First-principles data

CuPbSm (P6<sub>3</sub>mc) by DFT (r2SCAN) -> unit cell volume 139.6 Å³, number of formula units Z 2
IrNi<sub>5</sub> (C2/m) by DFT (r2SCAN) -> unit-cell volume 135.5 Å³, number of formula units Z 2, volume per atom 11.29 Å³
Ga<sub>3</sub>Ni<sub>5</sub>Tb<sub>4</sub> (Pm) by DFT (PBE) -> unit-cell volume 213.6 Å³, number of atoms in the cell 12
Li7Ag2N3 (R-3m) by DFT (PBE) -> unit-cell volume (hexagonal axes) 425.2 Å³, number of atoms in the cell 36
Fe2ScIn3S8 (R-3m) by MACE-MPA-0 (machine-learned potential) -> unit cell volume (hexagonal axes, Z = 3) 902.6 Å³, volume per atom 21.49 Å³
AgAs<sub>2</sub>La (P4/nmm) by r2SCAN+rVV10 -> unit-cell volume (8 atoms) 178.7 Å³, volume per atom 22.34 Å³
CoHf<sub>2</sub> (Pnma) by DFT (r2SCAN) -> conventional cell volume (12 atoms) 214.8 Å³, volume per atom 17.90 Å³
CrFeH<sub>2</sub>O<sub>4</sub> (P2<sub>1</sub>) by r2SCAN+U -> unit-cell volume 129.6 Å³, number of atoms in the cell 16, volume per atom 8.100 Å³
AuPd<sub>2</sub> (I4/mmm) by DFT (r2SCAN) -> unit cell volume (Z = 2) 94.53 Å³, volume per atom 15.75 Å³
anticotunnite dimagnesium silicide by DFT (PBEsol) -> unit cell volume (Z = 4) 232.7 Å³
aluminium tetraoxycarbide (Al<sub>4</sub>CO<sub>4</sub>) (Cmc2<sub>1</sub>) by DFT (r2SCAN) -> cell volume V (Z = 4) 444.8 Å³
CdIn<sub>4</sub>MgY<sub>6</sub> (P4/mmm) by MACE-MPA-0 (machine-learned potential) -> unit-cell volume (12 atoms) 322.3 Å³
copper monochloride (CuCl) (Fm-3m) by GFN1-xTB (tight binding) -> volume of the conventional unit cell 133.9 Å³, number of formula units Z 4
NaTaTe<sub>2</sub> (P6<sub>3</sub>/mmc) by r2SCAN+rVV10 -> cell volume (Z = 2) 198.5 Å³
HfTi2ZrN4 (P2/m) by DFT (PBE) -> volume of the conventional unit cell 86.43 Å³, number of atoms in the cell 8
N<sub>3</sub>NbTa<sub>2</sub> (Cm) by MACE-MPA-0 (machine-learned potential) -> unit cell volume (Z = 2) 130.9 Å³